First-principles data

We ran r²SCAN+rVV10 with HSE06 band edges on the NiAl (110)–PbI2 monolayer interface (remark: this method failed a lab check: a barrier's change between two contacts, against spectra) and found that its hole barrier is 2.134 eV.

We ran r²SCAN with hybrid band edges on amorphous La0.9Si0.1O1.13N0.28 on GaN (remark: a learned potential made the glass) and found that its hole barrier is -0.572 eV.

We ran r²SCAN with HSE06 band edges on the NiZr–amorphous SiO2 interface (remark: a learned potential made the glass; doubtful) and found that its hole barrier is 5.49 eV.

When the Ta3Hf–amorphous ZrO2 interface is calculated with r²SCAN with HSE06 band edges (remark: a learned potential made the glass; doubtful), the hole barrier is 4.037 eV.

We ran r²SCAN with hybrid band edges on amorphous Al0.9Hf0.1O1.55 on GaN (remark: a learned potential made the glass) and found that its hole barrier is 1.574 eV.

We ran r²SCAN with HSE06 band edges on the La3Os–amorphous ZrO2 interface (remark: a learned potential made the glass; doubtful) and found that its hole barrier is 4.359 eV.

When amorphous Ti0.7Hf0.3O2 on a 4H-SiC substrate is calculated with r²SCAN with hybrid band edges (remark: a learned potential made the glass), the hole barrier is 2.001 eV.

We ran r²SCAN with HSE06 band edges on the crystalline Ti3NbN4–amorphous HfO2 interface, with 4.5 interfacial O atoms per nm² (remark: a learned potential made the glass; doubtful) and found that its hole barrier is 3.131 eV.